Simulation summary

SnGe$_6$Pb (R3m) | GFN1-xTB (tight binding) | conventional cell volume (hexagonal axes, 24 atoms) 654.1 Å³
ZrGeAs (P4/nmm) | r²SCAN | unit-cell volume 113.6 Å³ | number of atoms in the cell 6
FeNi$_2$Nb (P4/mmm) | rVV10 | cell volume V (4 atoms) 52.84 Å³
SrO (P42/mnm) | GGA-PBEsol (remark: doubtful: two programs disagree under PBEsol) | unit cell volume 178.0 Å³ | number of atoms in the cell 8
AuPd$_4$As (C2/m) | r²SCAN | cell volume (Z = 4) 376.3 Å³ | volume per atom 15.68 Å³
CdNa$_2$GeS$_4$ (I$\bar{4}$) | r²SCAN | cell volume (Z = 2) 398.1 Å³
Ga$_2$In$_2$N$_3$As (P3m1) | GGA-PBEsol | unit cell volume 127.8 Å³ | number of atoms in the cell 8
AlIn$_2$P$_2$As (P3m1) | GGA-PBE | volume of the unit cell 152.5 Å³ | number of formula units Z 1 | volume per atom 25.42 Å³
MoNbKN$_4$ (I$\bar{4}$) | r²SCAN | cell volume 285.3 Å³ | number of atoms in the cell 14
Co$_4$WTi$_5$ (P4/mmm) | GGA-PBEsol | conventional cell volume 132.4 Å³ | number of atoms in the cell 10
Bi$_2$MgBa (I4/mmm) | r²SCAN+rVV10 | unit cell volume 543.5 Å³ | number of atoms in the cell 16
Au$_4$CaP$_2$ (R$\bar{3}$m) | GGA-PBEsol | unit cell volume (hexagonal axes, 21 atoms) 384.5 Å³ | volume per atom 18.31 Å³
Bi3S4 (R-3m) | r²SCAN+rVV10 | conventional cell volume (hexagonal axes, 21 atoms) 549.8 Å³ | volume per atom 26.18 Å³
B2 RuAl (Pm-3m) | GGA-PBE | unit-cell volume 27.31 Å³ | number of atoms in the cell 2
GaIn$_3$Sb$_4$ (Pm) | DFT-LDA | unit cell volume 257.5 Å³ | number of formula units Z 1 | volume per atom 32.19 Å³
Cs2Zn2Cl3Br3 (P-6m2) | PET-OMat-S (machine-learned potential) | conventional cell volume 321.1 Å³ | number of atoms in the cell 10
Zn$_3$Cu$_2$Ca$_4$ (C2/m) | r²SCAN | volume of the unit cell (Z = 2) 421.0 Å³ | volume per atom 23.39 Å³
Pd$_3$Rh (Pmmn) | GGA-PBEsol | conventional cell volume (Z = 2) 115.4 Å³
ordered Sn$_{0.25}$Si$_{0.25}$Ge$_{0.5}$ (P6$_3$mc) | MACE-MPA-0 (machine-learned potential) | volume of the unit cell (8 atoms) 204.7 Å³
Ruddlesden-Popper barium orthostannate (I4/mmm) | rigid-ion Morse (force field) | unit-cell volume 229.1 Å³ | number of atoms in the cell 14 | volume per atom 16.36 Å³
AuCsO (I4/mmm) | r²SCAN | volume of the conventional unit cell (Z = 8) 648.2 Å³
RbMgTiF6 (Imma) | r²SCAN+U | unit cell volume (Z = 4) 554.0 Å³
Cd2HgZn3Se6 (P3m1) | GGA-PBEsol | unit-cell volume 303.0 Å³ | number of formula units Z 1 | volume per atom 25.25 Å³
NiThH$_3$ (Pm$\bar{3}$m) | r²SCAN | volume of the conventional unit cell (Z = 1) 48.30 Å³ | volume per atom 9.660 Å³